Simulation summary

Compound	Symmetry	Case	Method	Remark	Result
Sn2Ga2Sc5	Cmce	-	r2SCAN meta-GGA	-	average volume of scandium atoms by Bader partitioning 12.8 Å^3; average volume of gallium atoms by Bader partitioning 29.7 Å^3; average volume of tin atoms by Bader partitioning 38.0 Å^3
(0001)-oriented Ga2CuMn3 surface	P-3m1	-	r2SCAN meta-GGA	-	γ_surf 1.37 J/m^2
Cu2RhLa8	C2/m	-	r2SCAN meta-GGA	-	formation energy from the elements -0.20 eV per atom
PtSe2 on ZrSe2	-	-	r²SCAN+rVV10	-	interlayer binding energy 14.8 meV/Å^2; d_interlayer 3.40 Å; interface dipole barrier -0.0687 eV
alpha-SnO	P4/nmm	defect pair of a K-on-Sn substitution and an Y-on-Sn substitution (K_Sn–Y_Sn)	HSE06 hybrid DFT	-	E_bind (positive means attraction) for K_Sn^{-} + Y_Sn^{+} -> (K_Sn-Y_Sn)^{0} 0.26 eV
ZnN2O6	Pa-3	-	r2SCAN meta-GGA	-	energy separation between the two highest valence bands 0.00 eV
Au3Cs3As2	R-3m	-	r²SCAN+rVV10	-	electron mass m* in the basal (ab) plane 0.51 mₑ; me*[001] 0.68 mₑ
HfCr3GaSe8	R3m	-	r²SCAN and PBEsol+U	-	11 component of the elastic stiffness tensor in Voigt notation 104 GPa; 12 component of the elastic stiffness tensor in Voigt notation 36.1 GPa; 13 component of the elastic stiffness tensor in Voigt notation 30.8 GPa; 33 component of the elastic stiffness tensor in Voigt notation 103 GPa; 44 component of the elastic stiffness tensor in Voigt notation 27.7 GPa; 14 component of the elastic stiffness tensor in Voigt notation 6.2 GPa
R-3 CaSnO3(10-14) on F-43m BP(110)	-	-	r²SCAN+rVV10 with HSE06 band edges	-	valence band step from BP to CaSnO3 -3.28 eV; conduction band step from BP to CaSnO3 -0.43 eV
(100)-oriented Ni3Mg2O8 surface	C2/m	terminated by Mg over 4 O	r²SCAN+U	-	outward displacement of the outermost Mg atoms relative to the slab centre -1.53 Å
ordered Ba0.25Sr0.75TiO3	I4mm	-	r2SCAN meta-GGA	signs depend on the cell's orientation	second-harmonic generation coefficient d33 13.3 pm/V; second-harmonic generation coefficient d31 6.52 pm/V
Ti11Sb5	I422	-	r2SCAN meta-GGA	-	lightness (L*) 75; CIELAB a* 5; yellowness (b*) 5; chroma (C*ab) 7
TaRhSr4O8	Cmmm	N-on-O substitution (N_O), crystallographic site 8o, (x, y, z) = (0.25, 0, 0.25)	r²SCAN with HSE06 band edges	-	N_unpaired (q = +1) 2; N_unpaired (q = 0) 1; N_unpaired (q = -1) 0.00
SrPF7	P-1	-	HSE06 hybrid DFT	-	computed smallest direct gap 9.16 eV; computed E_gap with SO coupling 9.16 eV
Au3RbS2	P-3m1	-	HSE06 hybrid DFT	-	computed VBM–CBM gap 2.90 eV
SnMgSc4C2	P-6m2	-	r2SCAN meta-GGA	-	electric field gradient Vzz at C 0.55 ×10²¹ V/m²; η of the EFG at C 0.00